We ran DFT-PBEsol on KAgPtF6 [P312] and found that its cell volume (Z = 1) is 160.4 Å³. When Hf3GeN [#63] is calculated with r2SCAN+rVV10, the volume of the unit cell (Z = 4) is 319.6 Å³. We ran DFT-PBE on WC-type vanadium monocarbide and found that its cell volume (2 atoms) is 18.58 Å³. When Ga7NAs6 [R3m] is calculated with DFT-r2SCAN, the volume of the conventional unit cell (hexagonal axes) is 887.8 Å³, the number of atoms in the cell is 42 and the volume per atom is 21.14 Å³. When the La-Pd-Ag-Zn compound La2PdAgZn4 [#38] is calculated with DFT-r2SCAN, the cell volume (16 atoms) is 323.7 Å³. When Cd4TeSe3 [P-43m] is calculated with DFT-PBE, the volume of the unit cell is 250.9 Å³ and the number of formula units Z is 1. We ran DFT-PBEsol on the potassium lithium zinc oxide KLiZn3O4 [#8] and found that its unit cell volume is 221.0 Å³ and its number of formula units Z is 2. We ran rSCAN on cubic STO [#221] and found that its unit cell volume (5 atoms) is 59.80 Å³. We ran DFT-PBE on KLaWO4 [I4mm] and found that its conventional cell volume is 200.3 Å³ and its number of atoms in the cell is 14. When the cadmium mercury sulfide CdHg2S3 [#156] is calculated with DFT-PBEsol, the unit cell volume is 151.7 Å³ and the number of atoms in the cell is 6. We ran DFT-r2SCAN on Ga2InAs2Sb [#119] and found that its volume of the conventional unit cell (12 atoms) is 320.2 Å³. We ran r2SCAN+U on the calcium iron oxide CaFe5O7 [#11] and found that its volume of the conventional unit cell is 559.0 Å³ and its number of formula units Z is 4. We ran DFT-HSE06 on the indium aluminum antimonide InAlSb2 [#160] and found that its unit cell volume (hexagonal axes) is 771.0 Å³ and its number of formula units Z is 6. When the copper magnesium selenide CuMgSe2 [#36] is calculated with PET-OMat-S (machine-learned potential), the unit cell volume is 356.8 Å³ and the number of atoms in the cell is 16. When GdYO2F2 [#12] is calculated with DFT-r2SCAN, the unit cell volume is 323.2 Å³ and the number of atoms in the cell is 24. We ran DFT-r2SCAN on LiSr5GdMg5O12 [#2] and found that its cell volume is 622.1 Å³ and its number of atoms in the cell is 48. We ran PET-MAD-S 1.6+D3(BJ) (machine-learned potential) on C6F4Br2 [#14] and found that its conventional cell volume (24 atoms) is 384.0 Å³ and its volume per atom is 16.00 Å³. When Hf2Sb [Fmmm] is calculated with DFT-r2SCAN, the unit cell volume is 524.0 Å³, the number of formula units Z is 8 and the volume per atom is 21.83 Å³. We ran DFT-r2SCAN on the rubidium cadmium fluoride RbCd2F5 [#71] and found that its unit cell volume (16 atoms) is 241.6 Å³ and its volume per atom is 15.10 Å³. We ran PET-MAD-S 1.6 (machine-learned potential) on Pb5Cl2Br8 [P4/n] and found that its conventional cell volume is 920.3 Å³ and its number of atoms in the cell is 30. When ZrVNi4 [C2/m] is calculated with DFT-PBEsol, the cell volume (12 atoms) is 151.3 Å³. When GaGe2Bi [#122] is calculated with r2SCAN+rVV10, the conventional cell volume (16 atoms) is 433.6 Å³ and the volume per atom is 27.10 Å³. We ran DFT (LDA) on the Ti-Al compound Ti2Al [#189] and found that its unit cell volume (Z = 2) is 95.11 Å³ and its volume per atom is 15.85 Å³. We ran r2SCAN+SOC on the tantalum ruthenium antimonide TaRuSb [#216] and found that its cell volume V is 233.0 Å³ and its number of formula units Z is 4.